Task: estimate the MACE-MPA-0 (machine-learned potential) result for L12 Cu3Pd (Pm-3m).
Answer: unit cell volume (Z = 1) 51.67 Å³

Task: estimate the DFT (PBEsol) result for Ga3PO7 (R3m).
Answer: unit cell volume (hexagonal axes, Z = 3) 366.9 Å³ and volume per atom 11.12 Å³

Q: What does PET-OMat-S+D3(BJ) (machine-learned potential) give for ordered In0.5Ga0.5S0.25Se0.75 (Cm)?
A: The unit cell volume (16 atoms) is 416.3 Å³ and the volume per atom is 26.02 Å³.

Q: What does DFT (r2SCAN) give for InAl3As4 (Amm2)?
A: The unit cell volume is 386.5 Å³ and the number of formula units Z is 2.

Task: estimate the DFT (r2SCAN) result for ZnLi3Na3O4 (P6_3mc).
Answer: cell volume 235.6 Å³ and number of atoms in the cell 22

Q: What does PET-OMat-S (machine-learned potential) give for Co6PdPt5 (Immm)?
A: The unit cell volume (Z = 2) is 321.9 Å³.

Q: What does DFT-LDA give for ordered Cd0.5Zn0.5Te (R-3m)?
A: The unit cell volume (hexagonal axes) is 293.3 Å³ and the number of atoms in the cell is 12.

Task: estimate the DFT (r2SCAN) result for pyrite-type PtAs2.
Answer: cell volume 217.0 Å³ and number of formula units Z 4

Task: estimate the DFT-LDA result for BeBaGeO4 (Cm).
Answer: unit-cell volume 193.8 Å³, number of formula units Z 2 and volume per atom 13.84 Å³

Task: estimate the hybrid DFT (HSE06) result for chalcopyrite AlGaN2.
Answer: unit-cell volume 173.7 Å³ and number of formula units Z 4

Q: What does DFT (PBE) give for Ti3TaO8 (Cmmm)?
A: The volume of the unit cell (24 atoms) is 266.0 Å³ and the volume per atom is 11.08 Å³.

Q: What does DFT (r2SCAN) give for epsilon-Bi2O3 (Pccn)?
A: The unit cell volume (Z = 4) is 363.8 Å³ and the volume per atom is 18.19 Å³.

Q: What does DFT (PBEsol) give for WSnO5 (I4mm)?
A: The unit cell volume (Z = 2) is 261.6 Å³.

Q: What does DFT (PBEsol) give for Al2AsSb (P3m1)?
A: The unit cell volume is 310.9 Å³, the number of formula units Z is 3 and the volume per atom is 25.91 Å³.

Task: estimate the PET-OMat-S (machine-learned potential) result for SnCdPbTe3 (Imm2).
Answer: cell volume (12 atoms) 389.6 Å³

Q: What does DFT (r2SCAN) give for HfSb (Cmcm)?
A: The unit cell volume (24 atoms) is 550.6 Å³.